Simulation summary

Within LAK, orthorhombic strontium tetraborate (SrB4O7) (#31) is found to have a ΔEf of -2.76 eV atom⁻¹. Experimentally, SrB4O7 (Pmn21) has a formation enthalpy of -3332.6 kJ/mol (orthorhombic, 298 K). pyroxmangite (manganese(II) metasilicate) (#2) was studied in r²SCAN+U, where its average Bader charge of Mn equals 1.57 e, its average Bader charge of Si equals 3.32 e and its average Bader charge of O equals -1.63 e. wurtz-kesterite SnZnLi2Se4 was studied in r²SCAN, where its nearest-neighbour bond length d(Zn–Se) equals 2.45 Å, its nearest-neighbour bond length d(Li–Se) equals 2.54 Å and its nearest-neighbour bond length d(Sn–Se) equals 2.54 Å. CrPS4 (C2/m) was studied in r²SCAN+rVV10, where its number of electrons in occupied 3d states per Cr atom equals 4.7, its DOS-weighted average of E − E_VBM over occupied Cr 3d states equals -2.19 eV, its number of electrons in occupied 3p states per P atom equals 2.8, its number of electrons in occupied 3p states per S atom equals 4.5 and its DOS-weighted average of E − E_VBM over occupied S 3p states equals -3.04 eV. monoclinic ZrHfS6 (#6) was studied in r²SCAN+rVV10, where its average Bader charge of Hf equals 2.19 e, its average Bader charge of Zr equals 2.11 e and its average Bader charge of S equals -0.72 e. Within r²SCAN+rVV10, trigonal GaSb4Te7 (#164) is found to have an electric field gradient Vzz at Ga of 0.45 ×10²¹ V/m², an asymmetry parameter of the electric field gradient at Ga of 0.00, a modulus of the gallium nuclear quadrupole coupling e²Qq/h of 1.84 MHz and a highest Ga NQR frequency of 0.921 MHz. Within PET-OMat-S (machine-learned potential), monoclinic Y4AsP2Se (#10) (under biaxial strain of -0.75% in the (001) plane) is found to have a lowest optical phonon frequency at Γ (imaginary shown as negative) of 98.50 1/cm. Electrons in the conduction band of alpha-strontium carbodiimide was studied in HSE06 with spin–orbit coupling, where its thermoelectric power at 300 K and a carrier density of 1e+18 cm⁻³ equals -444 uV/K, its thermoelectric power at 300 K and a carrier density of 1e+19 cm⁻³ equals -250 uV/K, its thermoelectric power at 300 K and a carrier density of 1e+20 cm⁻³ equals -91 uV/K and its thermoelectric power at 300 K and a carrier density of 1e+21 cm⁻³ equals -21 uV/K. A pair made of a gallium monovacancy and a hydrogen interstitial in cubic gallium(III) antimonide was studied in HSE (remark: shallow levels aren't counted), where its highest charge state in which the defect is stable equals -1 e and its most negative thermodynamically stable charge state equals -2 e. Within r²SCAN, HfNi2ZnSb2 (I-42d) is found to have a ΔEf of -0.49 eV atom⁻¹. CuBe2GaTe4 (I-4) (temperature: 300) was studied in Boltzmann equation in PET-MAD, on a structure that the potential relaxed and DFT didn't, where its relative coherence contribution to the lattice thermal conductivity at 300 K (BTE, machine-learned potential) equals 0.26 %, its τ_4ph⁻¹/τ_tot⁻¹ for heat-carrying phonons at T = 300 K (machine-learned potential, Boltzmann equation) equals 9.1 %, its Λ50 at 300 K (phonon BTE, MLIP) equals 273.4 nm, its κL along a at 300 K (MLIP, BTE) equals 18.42 W/(m·K), its MLIP-BTE κl ∥ b at 300 K equals 18.42 W/(m·K) and its lattice thermal conductivity κL in the c direction at 300 K from the phonon BTE with a machine learning interatomic potential equals 16.74 W/(m·K). orthorhombic SnGa5Mg6 (#65) was studied in r²SCAN, where its optical dielectric constant (real part, 633 nm) equals -8.2 and its imaginary relative permittivity (2nk) at 633 nm equals 13. Within r²SCAN, SrCo2Ga2 (I4/mmm) is found to have a resistivity–mean free path product along the worst axis of 312 ×10⁻¹⁶ Ω m². tetragonal Zn4AuCa2Si3 (#115) was studied in r²SCAN, where its calcium 3d density of states at the Fermi energy per eV per calcium atom equals 0.24, its gold 5d density of states at the Fermi energy per eV per gold atom equals 0.070, its zinc 3d density of states at the Fermi energy per eV per zinc atom equals 0.011 and its silicon 3p density of states at the Fermi energy per eV per silicon atom equals 0.30. monoclinic Zn2Ge2P3As (#5) was studied in PET-OMAD-S (machine-learned potential), where its lowest optical phonon frequency at Γ (imaginary shown as negative) equals 85.60 1/cm. monoclinic AlZn2Ag8 (#12) was studied in r²SCAN, where its imaginary part of the dielectric constant due to interband transitions at 0.5 eV equals 56, its imaginary part of the dielectric constant due to interband transitions at 0.75 eV equals 44, its imaginary part of the dielectric constant due to interband transitions at 1 eV equals 24, its imaginary part of the dielectric constant due to interband transitions at 1.25 eV equals 9.5, its imaginary part of the dielectric constant due to interband transitions at 1.5 eV equals 5.1 and its imaginary part of the dielectric constant due to interband transitions at 2 eV equals 3.5.